{"formula": "AgZn4", "sg": "I4/m", "xc": "r²SCAN+D3(BJ)-ATM", "volume per atom [Å^3/atom]": 14.5}
{"formula": "InAl3(BO3)4", "sg": "R32", "xc": "r²SCAN", "boron 2p occupation number per atom": 1.0, "centroid of the occupied B 2p PDOS (E_VBM = 0) [eV]": -4.74, "oxygen 2p occupation number per atom": 5.0, "centroid of the occupied O 2p PDOS (E_VBM = 0) [eV]": -2.98}
{"formula": "LaCuNb2O7Br", "sg": "P4/mmm", "xc": "r²SCAN+U", "energy above the convex hull [meV per atom]": 38, "ρ [g/cm³]": 5.42}
{"formula": "Fe2Pt5Al", "sg": "Pbam", "xc": "r²SCAN", "net magnetization [μB/atom]": 0.00}
{"formula": "Sr2SnSbAs", "sg": "P21/m", "case": "at 600 kelvin", "xc": "r²SCAN+rVV10", "κ_lat [W m⁻¹ K⁻¹]": 0.95, "monoisotopic lattice thermal conductivity [W m⁻¹ K⁻¹]": 0.95, "κ_ph with boundary scattering for 100 nm grains [W m⁻¹ K⁻¹]": 0.75, "lattice thermal diffusivity [mm²/s]": 0.78, "ρc_v [MJ/(m³ K)]": 1.21, "mode-heat-capacity-weighted average anharmonic linewidth as a percentage of frequency": 4.4}
{"formula": "I", "sg": "I4/mmm", "case": "at 2 GPa", "xc": "HSE06+D3(BJ)", "calculated E_gap [eV]": 0.00, "experiment": "I2 (orthorhombic) at ambient pressure: band gap 1.3 eV (approximate value)"}
{"formula": "Ca2CdBi2", "sg": "Cmc21", "xc": "r²SCAN", "conduction-band effective mass [m₀]": 0.05}
{"formula": "NiAl2", "sg": "Fm-3m", "xc": "GGA-PBEsol", "K_0 [GPa]": 121}